compound & symmetry & functional & result \\
\hline
CaNi3Si2 & P6/mmm & PBEsol+DMFT & γel 8.892 mJ/(mol K²) \\
Al10Ni2Y & Cmcm & DFT-r2SCAN & energy above hull (E_hull) 63 meV per atom; E_coh per atom 4.15 eV per atom; DOS(EF) 0.45 per eV per atom; bare linear specific-heat coefficient γb 13.9 mJ/(mol K²); crystal density 3.92 g cm⁻³ \\
Pt3Rh3Sc2 & Pmmm & DFT-r2SCAN & energy above hull (E_hull) 0.0 meV per atom; E_coh per atom 6.08 eV per atom; DOS(EF) 0.72 per eV per atom; bare linear specific-heat coefficient γb 13.60 mJ/(mol K²); crystal density 13.4 g cm⁻³; heat of formation with spin-orbit effects included -0.895 eV per atom \\
CrCa2O4 & I4/mmm & PBEsol+DMFT & γel 36.792 mJ/(mol K²) \\
HoFe3Cu2 & P6/mmm & PBEsol+DMFT & γel 77.82 mJ/(mol K²) \\
NiO2 & I41/amd & PBEsol+DMFT & γel 1.212 mJ/(mol K²) \\
tetragonal VLaO4 & I41/amd & DFT-r2SCAN & molar heat capacity at constant volume at 50 K 21.0 J/(mol K); molar heat capacity at constant volume at 100 K 55.2 J/(mol K); molar heat capacity at constant volume at 200 K 93.6 J/(mol K); molar heat capacity at constant volume at 298 K 112.8 J/(mol K); molar heat capacity at constant volume at 600 K 136.8 J/(mol K); molar heat capacity at constant volume at 1000 K 144.6 J/(mol K) \\
ordered NiTe0.5Se0.5 & Cm & DFT-r2SCAN & energy above hull (E_hull) 74 meV per atom; E_coh per atom 3.73 eV per atom; DOS(EF) 0.61 per eV per atom; bare linear specific-heat coefficient γb 2.88 mJ/(mol K²); crystal density 6.67 g cm⁻³; heat of formation with spin-orbit effects included -0.195 eV per atom \\